First-principles data

With hybrid DFT (HSE06), we obtain for a complex of a substitutional F impurity at the O site and an interstitial H atom in hafnon (hafnium orthosilicate) (remark: some electrons of F_O–H_i(-4) may be the host's own; shallow levels aren't counted) a lowest stable charge state of -4 e.

Calculations on P on Ge's site next to a vacancy of Ge in zinc-blende SiGe [F-43m] (an ordered alloy) with hybrid DFT (HSE06) (remark: P_Ge–v_Ge(-1) can rearrange into a lower defect; the host may rearrange around P_Ge–v_Ge(-1); P_Ge–v_Ge can rearrange into a lower defect; shallow levels aren't counted) yield a lowest stable charge state of -1 e.

Calculations on a complex of a substitutional Al impurity at the Zr site and a substitutional Y impurity at the Zr site in ordered Hf0.5Zr0.5O2 [Pc, No. 7] (ordered arrangement of the alloy atoms) with hybrid DFT (HSE06) (remark: shallow levels aren't counted) yield a lowest stable charge state of -2 e.